Simulation summary

compound	symmetry	method	result
triclinic C6H14N4S2	P-1	r²SCAN+rVV10	stiffness matrix element C44 6.1 GPa; stiffness matrix element C55 5.5 GPa; stiffness matrix element C66 7.8 GPa; stiffness matrix element C14 -0.2 GPa; stiffness matrix element C15 -0.7 GPa; stiffness matrix element C16 3.7 GPa
monoclinic Bi3FeO7	P2_1	r²SCAN+U	stiffness matrix element C11 164 GPa; stiffness matrix element C12 85.0 GPa; stiffness matrix element C13 73.8 GPa; stiffness matrix element C22 173 GPa; stiffness matrix element C23 65.8 GPa; stiffness matrix element C33 140 GPa